Calculated properties

Crystal & Space group & Functional & Remark & Result \\
\hline
trigonal Cu$_3$Al & P3m1 & EAM (force field) & - & cell volume 98.14 Å³; number of atoms in the cell 8 \\
monoclinic Sn$_2$Si$_2$SbPAs$_2$ & C2 & PBEsol & - & unit cell volume 381.0 Å³; number of atoms in the cell 16 \\
tetragonal KAgC$_2$ & P4/mmm & optB88-vdW & - & volume of the unit cell (Z = 1) 95.15 Å³; volume per atom 23.79 Å³ \\
monoclinic MnFe$_3$Co & Cm & MACE-MPA-0 (machine-learned potential) & - & cell volume V 109.3 Å³; number of formula units Z 2 \\
monoclinic Sc$_2$AlBN$_4$ & Pm & SevenNet-l3i5 (machine-learned potential) & - & unit cell volume (8 atoms) 80.41 Å³; volume per atom 10.05 Å³ \\
tetragonal BaSrHfTiO$_6$ & P4/nmm & SevenNet-l3i5 (machine-learned potential) & - & conventional cell volume 273.5 Å³; number of formula units Z 2 \\
Li2InAlSe4 & I-4 & PBEsol & - & volume of the conventional unit cell 389.7 Å³; number of formula units Z 2; volume per atom 24.36 Å³ \\
hexagonal Cs$_2$Mo$_3$As$_3$ & P$\bar{6}$m2 & r²SCAN+rVV10 & - & cell volume V 444.6 Å³; number of atoms in the cell 16 \\
triclinic LaBi$_3$Ge$_5$HBO$_{17}$ & P1 & r²SCANh & - & unit cell volume (28 atoms) 396.8 Å³; volume per atom 14.17 Å³ \\
cubic SrPbTi$_2$O$_6$ & Fm$\bar{3}$m & PBEsol & - & cell volume V 478.8 Å³; number of atoms in the cell 40 \\
tetragonal LiNiNbO$_4$ & P4$_1$22 & r²SCAN+U & - & unit-cell volume 309.1 Å³; number of atoms in the cell 28 \\
monoclinic ScMn$_3$Si & P2$_1$/m & r²SCAN & - & unit cell volume 1266 Å³; number of atoms in the cell 80 \\
tetragonal SnGeAs$_2$ & I$\bar{4}$2d & r²SCAN & doubtful: it relaxed to a cell whose proportions differ from the given one's by over 8% & cell volume V 410.2 Å³; number of formula units Z 4 \\
trigonal Ga$_3$AlAs$_2$Sb$_2$ & P3m1 & PET-MAD-S 1.6 (machine-learned potential) & - & unit cell volume 206.6 Å³; number of formula units Z 1 \\
tetragonal Sr$_2$ZnSe$_2$F$_2$ & P$\bar{4}$m2 & r²SCAN & - & unit-cell volume (7 atoms) 145.2 Å³; volume per atom 20.75 Å³ \\
rhombohedral ZnGa$_4$P$_4$S & R3m & PBEsol & - & cell volume V (hexagonal axes) 599.4 Å³; number of formula units Z 3 \\